Computed values

| compound | case | method | remark | result |
|---|---|---|---|---|
| amorphous ZnSnO<sub>3</sub> | hydrogen in an interstitial position, site-averaged, E<sub>F</sub> − E<sub>VBM</sub> = 0, H<sub>2</sub> molecules as the reservoir | DFT-HSE06 | this method failed its lab check; a learned potential made the glass; only 1 of 6 sites gave a value; the carrier often lies away from the defect | formation energy in charge state -1 3.29 eV |
| rocksalt lithium iodide | neutral iodine monovacancy, neutral, unpaired electrons: 1 | RPA+ on r2SCAN's orbitals | this method missed its lab check | E<sub>form</sub> vs. ½ I2(g) 4.22 eV |
| amorphous SiO<sub>2</sub> | substitutional indium on the silicon site, site average, E<sub>F</sub> = 0 at the valence band edge, reference phases: In (tetragonal), Si | DFT-r2SCAN | the same calculation in HSE06 failed its lab check; a learned potential made the glass | formation energy in charge state 0 7.49 eV; formation energy in charge state -1 8.65 eV; formation energy in charge state -2 15.40 eV |
| amorphous In<sub>2</sub>O<sub>3</sub> | substitutional europium on the indium site, mean over sites, Fermi level at the valence band's top, against distorted bcc Eu and tetragonal In | DFT-r2SCAN | the same calculation in HSE06 failed its lab check; a learned potential made the glass | formation energy in charge state +1 -3.05 eV; formation energy in charge state 0 -3.00 eV |
| CsCl-type caesium chloride | neutral chlorine monovacancy, neutral, unpaired electrons: 1 | CCSD(T) embedded in RPA+ | this method missed its lab check | E<sub>form</sub> vs. ½ Cl<sub>2</sub>(g) 5.07 eV |
| amorphous Al<sub>2</sub>HfO<sub>5</sub> | substitutional hydrogen on the oxygen site, site-averaged, E<sub>F</sub> − E<sub>VBM</sub> = 0, reservoirs: H<sub>2</sub> molecules and O<sub>2</sub> molecules | DFT-HSE06 | this method failed its lab check; a learned potential made the glass; the carrier often lies away from the defect | formation energy in charge state 0 6.10 eV; formation energy in charge state -1 10.92 eV |
| amorphous HfSiO<sub>4</sub> | hydrogen in an interstitial position, site-averaged, E<sub>F</sub> − E<sub>VBM</sub> = 0, H<sub>2</sub> molecules as the reservoir | DFT-r2SCAN | the same calculation in HSE06 failed its lab check; a learned potential made the glass | formation energy in charge state +1 -2.65 eV; formation energy in charge state 0 1.61 eV; formation energy in charge state -1 3.62 eV |
| amorphous TiO<sub>2</sub> | substitutional rhenium on the titanium site, site average, Fermi energy at the valence band edge, μ_Re from hcp Re, μ_Ti from ω-Ti | DFT-r2SCAN | the same calculation in HSE06 failed its lab check; a learned potential made the glass | formation energy in charge state +3 0.16 eV; formation energy in charge state +2 1.74 eV; formation energy in charge state +1 3.83 eV; formation energy in charge state 0 6.26 eV; formation energy in charge state -1 9.32 eV |
| amorphous Al3O3N | Ni on Al's site, mean over sites, Fermi level at the valence band's top, against fcc Ni and fcc Al | DFT-r2SCAN | the same calculation in HSE06 failed its lab check in oxides; a learned potential made the glass | formation energy in charge state +1 5.31 eV; formation energy in charge state 0 5.57 eV; formation energy in charge state -1 6.92 eV; formation energy in charge state -2 10.64 eV |
| amorphous Ta2O5 | interstitial C, mean over sites, Fermi level at the valence band's top, against graphite | DFT-r2SCAN | the same calculation in HSE06 failed its lab check; a learned potential made the glass | formation energy in charge state -2 9.92 eV; formation energy in charge state -3 13.32 eV; formation energy in charge state -4 16.06 eV |
| amorphous Zr<sub>2</sub>Al<sub>2</sub>O<sub>7</sub> | substitutional hydrogen on the oxygen site, site-averaged, E<sub>F</sub> − E<sub>VBM</sub> = 0, reservoirs: H<sub>2</sub> molecules and O<sub>2</sub> molecules | DFT-HSE06 | this method failed its lab check; a learned potential made the glass | formation energy in charge state +1 1.04 eV |
| amorphous Si4O5N2 | F on N's site, mean over sites, Fermi level at the valence band's top, against F2 molecules and N2 molecules | DFT-HSE06 | this method failed its lab check in oxides; a learned potential made the glass; HSE06 spreads holes too much in silica; a lower structure may be missing | formation energy in charge state +2 -3.47 eV; formation energy in charge state 0 -0.42 eV |